BEEF-vdW gives LuCuSi in P6$_3$/mmc a unit cell volume of 106.3 Å³, a number of formula units Z of 2 and a volume per atom of 17.72 Å³. r2SCAN gives Na$_2$OsNbO$_6$ in R$\bar{3}$ a cell volume V (hexagonal axes) of 344.7 Å³ and a number of formula units Z of 3. HSE06 predicts that NaFeCr$_4$S$_8$ in F$\bar{4}$3m has a unit cell volume of 1054 Å³ and a number of atoms in the cell of 56. HSE06 gives NaHSe in P21/m a unit cell volume (6 atoms) of 118.1 Å³. r2SCAN+rVV10 gives Rh4SbAs3 in Pm a volume of the unit cell of 130.0 Å³ and a number of formula units Z of 1. r2SCANh gives cesium beryllium borate fluoride in R32 a cell volume V (hexagonal axes, Z = 3) of 366.1 Å³. r2SCAN gives Y$_4$P$_2$TeSe in C2/m a cell volume V of 794.7 Å³, a number of formula units Z of 4 and a volume per atom of 24.83 Å³. PBEsol gives CsCl-type RhIn a volume of the unit cell (2 atoms) of 32.47 Å³. SevenNet-0 (machine-learned potential) gives LiMn$_2$Se$_4$ in Fd$\bar{3}$m a volume of the conventional unit cell (56 atoms) of 1204 Å³ and a volume per atom of 21.50 Å³. HSE06 gives BiMgZnSc3S8 in R3m a cell volume (hexagonal axes, 42 atoms) of 931.1 Å³ and a volume per atom of 22.17 Å³. PBEsol gives W$_5$Sn in Cmmm a volume of the conventional unit cell (Z = 2) of 195.7 Å³. PBEsol predicts that Ag$_4$Cu$_2$Ga in I4/mmm has a unit cell volume of 225.1 Å³, a number of atoms in the cell of 14 and a volume per atom of 16.08 Å³.